First-principles data

[r2SCAN+rVV10] BiIn3Te in P2_1/m, (001) face, In-terminated, with Te beneath: change in distance of the outermost In atoms from the slab midplane on relaxation = -0.40 angstrom
[r2SCAN] Zr2VN2 in C2/m: elastic constant C46 = -6.3 GPa
[r2SCAN+rVV10] Cl6Cs2LiTl in Fm-3m (remark: without LO-TO splitting): highest Γ-point phonon frequency = 274 1/cm
[r2SCAN] Sr2CuS3 in Immm: λ_dip (reflectance) = 670 nm, reflectance at the local minimum of the reflection spectrum = 14 %
[r2SCAN+rVV10 with HSE06 band edges] GaSe/ZrNBr vdW heterojunction (remark: this method failed a lab check: barrier for holes): VBO (ZrNBr relative to GaSe) = -0.674 eV
[PET-OMat-S (machine-learned potential)] Zr2CoSi2 in C2/m, -3% uniaxial strain along [100], other dimensions held: softest optical mode frequency at q = 0 (negative if unstable) = 129.3 1/cm
[r2SCAN] MgS in R3m (remark: signs depend on the cell's orientation): piezoelectric coefficient e15 = -0.18 C/m2, piezoelectric coefficient e22 = -0.08 C/m2, piezoelectric coefficient e31 = -0.20 C/m2, piezoelectric coefficient e33 = 0.43 C/m2
[r2SCAN] AuIn3Pt2Sc3 in P-62m: In NQCC (absolute value) = 223 MHz, max. NQR freq. (In) = 35.2 MHz
[r2SCAN+SOC] AsSb2Sn3 in I4/mmm, (110) face, 12.0 Å thick layer: E_vac − E_F = 4.61 eV
[r2SCAN] AgS4V2 in C2/m: T_C = 357 K, mean-field critical temperature = 713 K, Curie–Weiss θ = 713 K, magnon band width = 434 meV
[r2SCAN] CrGeON in P4/mmm: average QTAIM atomic volume of Cr = 9.4 Å3, average QTAIM atomic volume of Ge = 10.5 Å3, average QTAIM atomic volume of O = 11.1 Å3, average QTAIM atomic volume of N = 11.8 Å3
[r2SCAN] BaNiTe3 in Pnma: formation energy per atom = -0.84 eV per atom
[HISS] HfN6Ti3Zr2 in P2/m: N(E) within ~0.4 eV of E_F = 0.343 states/eV per atom
[OFR2] MoTa3 in P2_1/m: theoretical energy band gap = 0.00 eV
[r2SCAN] FeRh2Zn in Fm-3m: ħω_p (intraband, unscreened) = 5.02 eV, lowest bulk plasmon energy = 18.98 eV, solar absorptance α_s (opaque) = 40 %, fraction of daylight transmitted by a 10-nm-thick film = 12 %, mean imaginary dielectric constant ε₂ due to interband transitions at wavelengths of 800 to 2500 nm = 19
[HSE06] VPd in Pmma, +1.5% uniaxial strain along [100], other dimensions held: softest optical mode frequency at q = 0 (negative if unstable) = -222.4 1/cm
[r2SCAN+rVV10] Cs2Pb2NpS6 in C2/m: theoretical E_g (direct) = 1.17 eV, theoretical E_g (with SOC) = 0.99 eV
[PBEsol on HSE06 bands+SOC] 1T-HfS2 in P-3m1, p-type carriers (remark: The mobility isn't shown to be converged with the carriers' mesh of wavevectors; The power factor isn't converged with the carriers' mesh of wavevectors): 300 K charge-carrier drift mobility parallel to the a-axis = 9.5 cm2/V·s, c-axis drift mobility (300 K) = 41 cm2/V·s
[r2SCAN+U+SOC] TiGeO3 in I4/m, electrons: Seebeck coefficient at 600 K and a carrier concentration of 1e+18 cm⁻³ = -613 μV K⁻¹, Seebeck coefficient at 600 K and a carrier concentration of 1e+19 cm⁻³ = -415 μV K⁻¹, Seebeck coefficient at 600 K and a carrier concentration of 1e+20 cm⁻³ = -223 μV K⁻¹, Seebeck coefficient at 600 K and a carrier concentration of 1e+21 cm⁻³ = -55 μV K⁻¹
[r2SCAN] Ca2LuRuO6 in P21/c: elastic constant C46 = 5.5 GPa
[TASK] SeTe3W2 in P2_1/m (remark: doubtful): reciprocal of the direction-averaged inverse hole effective mass = 1.252 m_e
[r2SCAN+rVV10] stannite Cu2ZnGeS4 in I-42m: formation energy per atom = -0.56 eV per atom
[r2SCAN] B4Y in P4/mbm: number of electrons in occupied 4d states per Y atom = 1.9, E_F-referenced center of mass of the occupied Y 4d partial DOS = -4.02 eV, number of electrons in occupied 2p states per B atom = 2.5, E_F-referenced center of mass of the occupied B 2p partial DOS = -5.34 eV
[r2SCAN] LaMoN3 in P4mm: electronic density of states at the Fermi level N(E_F) = 0.099 per eV per atom